Computed values

| formula | space group | system | theory | result |
|---|---|---|---|---|
| Ba4N2HCl | #166 | - | r²SCAN | cell volume per atom 25.8 A^3/atom |
| Sr2P2O7 | Pnma | (100) surface, ending in O (out of SrO) over P, 2 O, O, Sr (out of SrO), 2 O, Sr, PO, PO, Sr, 2 O and SrO, from the bulk band edges | r²SCAN | surface electron affinity 2.44 eV |
| Zr4MnRu3 | P4/mmm | - | r²SCAN | ε2^inter(0.5 eV) 52; ε2^inter(0.75 eV) 43; ε2^inter(1 eV) 39; ε2^inter(1.25 eV) 32; ε2^inter(1.5 eV) 28; ε2^inter(2 eV) 22 |
| Ba2CaMoO6 | C2/m | - | r2SCAN + spin-orbit coupling | VB spin splitting 0.00 meV; spin-splitting parameter α of the valence band 0.00 eV Å; spin splitting ΔCB 0.00 meV; CB spin-splitting coefficient α 0.00 eV Å |
| Zr2RhZn | #123 | - | r²SCAN | hyperbolic bandwidth 0.00 eV; mean imaginary part of the interband dielectric function from 800 to 2500 nm 37 |
| Zr2S | #194 | - | r2SCAN+SOC | cell volume per atom 20.4 A^3/atom |
| Sc2P3N7 | P-421m | at 600 K | r²SCAN | κ_lat 4.7 W/m·K; isotope-pure lattice thermal conductivity (LTC) 4.7 W/m·K; κ_lat (grain size 100 nm) 3.7 W/m·K; lattice component of thermal diffusivity 1.4 mm²/s; volumetric specific heat at constant volume 3.34 MJ/(m³ K); heat-capacity-weighted anharmonic phonon linewidth as a percentage of frequency 3.0 |
| NaHgRhF6 | #163 | - | r²SCAN | electron band mass 1.40 m0 |